Simulation summary

Calculations on CaMg2NP [P4/mmm] with PBEsol yield a cell volume V (Z = 1) of 81.68 Å³.

Calculations on orthorhombic NbFeAl [#74] with r²SCAN yield a unit cell volume (Z = 4) of 174.4 Å³ and a volume per atom of 14.53 Å³.

Calculations on tetragonal SiSH2 [#123] with PET-OMAD-S (machine-learned potential) yield a unit cell volume of 49.26 Å³ and a number of formula units Z of 1.

With r2SCAN+rVV10, we obtain for orthorhombic vanadium(V) oxide [#62] a conventional cell volume (28 atoms) of 402.6 Å³ and a volume per atom of 14.38 Å³.

With PBEsol, we obtain for trigonal Ga5AlN4Sb2 [#156] a volume of the conventional unit cell of 191.4 Å³, a number of formula units Z of 1 and a volume per atom of 15.95 Å³.

With rVV10, we obtain for rhombohedral Sr3Bi2S4Te2 [#166] a unit cell volume (hexagonal axes, 33 atoms) of 994.5 Å³.

With HSE06, we obtain for trigonal aluminum potassium sulfate [#164] a conventional cell volume of 168.6 Å³ and a number of formula units Z of 1.

With SOGGA11, we obtain for tetragonal Mg2PdH4 [#139] a cell volume (Z = 2) of 131.3 Å³ and a volume per atom of 9.379 Å³.

With r²SCAN, we obtain for triclinic CsKCd2SbAs [#1] a volume of the conventional unit cell of 791.1 Å³ and a number of formula units Z of 4.

With LDA, we obtain for rhombohedral ScGa2AlSe6 [#146] a cell volume V (hexagonal axes) of 633.6 Å³ and a number of formula units Z of 3.

With r²SCAN, we obtain for tetragonal SrMgZnAl2 [#119] a cell volume V of 232.0 Å³, a number of formula units Z of 2 and a volume per atom of 23.20 Å³.

Calculations on CdAlBiTe [R3m] with r²SCAN yield a unit-cell volume (hexagonal axes) of 402.7 Å³ and a number of atoms in the cell of 12.

Calculations on m-zirconium dioxide with r2SCAN, at 300 K with vibrations yield a conventional cell volume (Z = 4) of 143.0 Å³.

With revTPSS, we obtain for melilite-type dicalcium magnesium disilicate a unit-cell volume (Z = 2) of 308.9 Å³.

With PBEsol, we obtain for orthorhombic HgCu2Bi [#59] a unit cell volume of 153.7 Å³, a number of atoms in the cell of 8 and a volume per atom of 19.21 Å³.

Calculations on trigonal SbBN2 [#156] with PBEsol yield a cell volume V of 42.17 Å³ and a number of atoms in the cell of 4.

With r²SCAN, we obtain for monoclinic HfMnO4 [#13] (remark: not the ground state) a unit cell volume (Z = 2) of 122.4 Å³ and a volume per atom of 10.20 Å³.

Calculations on tetragonal Tl4WO5 [#79] with r2SCAN+rVV10 yield a unit-cell volume of 353.2 Å³ and a number of formula units Z of 2.

Calculations on tetragonal MnFeSe2 [#115] with LDA (remark: doubtful) yield a unit-cell volume of 68.49 Å³, a number of formula units Z of 1 and a volume per atom of 17.12 Å³.

Calculations on tetragonal Y2ScRh3 [#123] with r²SCAN yield a volume of the conventional unit cell of 112.7 Å³ and a number of formula units Z of 1.

Calculations on orthorhombic Zr2TiN4 [#62] with r²SCAN yield a unit cell volume of 377.4 Å³ and a number of atoms in the cell of 28.

Calculations on orthorhombic Mn5Rh4Au4Sn [#65] with r²SCAN yield a unit cell volume of 436.2 Å³ and a number of atoms in the cell of 28.

With r2SCAN+U+rVV10, we obtain for alpha-sodium ferrite a volume of the conventional unit cell (hexagonal axes) of 126.1 Å³ and a number of atoms in the cell of 12.

With r2SCAN+rVV10, we obtain for orthorhombic WTiMo2Se8 [#44] a unit-cell volume of 504.6 Å³, a number of formula units Z of 2 and a volume per atom of 21.03 Å³.